First-principles data

Calculations on TiNi2Si3 (No. 139) with r²SCAN yield a ⟨q_Bader⟩(Ti) of 1.51 e, a ⟨q_Bader⟩(Ni) of -1.13 e and a ⟨q_Bader⟩(Si) of 0.25 e.
Calculations on Zr2Sb (No. 139) with r²SCAN yield a superconducting energy gap of 0.046 meV, a London penetration depth λ_L of 64 nm, a coherence length in the superconducting state of 1400 nm, a Sommerfeld constant γ including the electron-phonon factor (1 + λ) of 5.9 mJ/(K² mol of formula units), a N(E_F) for both spins of 0.59 per eV per atom and a plasma frequency ω_p of 3.7 eV.
With PET-MAD-S 1.6 (machine-learned potential), we obtain for BaCa3SbTe2Cl (No. 71) an incompressibility of 32 GPa.
Calculations on SrCoNiGe2 (No. 119) with r²SCAN yield a shortest Co–Ge distance of 2.35 angstrom, a shortest Ni–Ge distance of 2.35 angstrom and a shortest Sr–Ge distance of 3.27 angstrom.
With CHGNet 0.3.0 (machine-learned potential), we obtain for Ba2HfZrF12 (No. 21) (+1.5% (100) biaxial strain) a strain energy E_s of 3.227 meV/atom and an average in-plane stress (tensile positive) of 2.161 GPa.
With r2SCAN+rVV10, we obtain for CsNaSeCl6 (No. 149) a ΔE_f of -1.3 eV/atom.
Calculations on SrAg2MnS4 (No. 121) with r²SCAN yield a principal component of the electric field gradient at the manganese site of -0.52 ×10²¹ V/m², a η_Q(Mn) of 0.01, a Mn NQCC (absolute value) of 4.12 MHz, a frequency of the uppermost Mn NQR line of 1.24 MHz, a principal component of the electric field gradient at the sulfur site of 8.16 ×10²¹ V/m² and a η_Q(S) of 0.98.
Calculations on Ca4Mg3Au (No. 123) with r²SCAN yield an intensity reflection coefficient at 450 nm of 56 %, an intensity reflection coefficient at 550 nm of 53 %, an intensity reflection coefficient at 633 nm of 62 % and an intensity reflection coefficient at 650 nm of 63 %.
Calculations on the (20-1) surface of SrCa6Ag2 (No. 12) (terminated by Ca over Ca and Ca) with r²SCAN yield an out-of-plane displacement of outer calcium atoms (positive away from the slab centre) of -0.05 angstrom.
Calculations on Sr5Te4S (No. 139) with r2SCAN+rVV10 yield an electron mass m* in the basal (ab) plane of 0.32 m₀ and a conduction-band effective mass along c of 0.61 m₀.
With r2SCAN+rVV10, we obtain for FrK4I5 (No. 71) an a-axis electron effective mass of 0.34 m₀, a m_e* along b of 0.35 m₀ and a conduction-band effective mass along c of 0.37 m₀.
With r²SCAN, we obtain for UPd2Ga (No. 62) a U 6d electron count per atom (filled states) of 2.4, a centroid of the occupied U 6d PDOS (E_F = 0) of -2.86 eV, a U 5f electron count per atom (filled states) of 3.0, a centroid of the occupied U 5f PDOS (E_F = 0) of -0.50 eV, a Pd 4d electron count per atom (filled states) of 9.2 and a centroid of the occupied Pd 4d PDOS (E_F = 0) of -3.53 eV.
With GGA-PBEsol, we obtain for InSbS3Se (No. 1) (remark: doubtful: it relaxed to a cell whose proportions differ from the given one's by over 8%) a mean atomic volume of 28 A^3/atom.
Calculations on CsPbAsS4 (P21) with r2SCAN+rVV10 yield a mean atomic volume of 29 A^3/atom.
With r2SCAN + spin-orbit coupling, we obtain for HfTaO3N (No. 4) a VB spin splitting of 50 meV, a conduction band spin-splitting energy of 11 meV and a conduction-band spin-splitting constant α of 0.16 eV Å.
Calculations on Ag2Cr2AsS6 (No. 12) with r²SCAN yield a largest spin magnetic moment in an atom-centered sphere of 2.61 Bohr magnetons.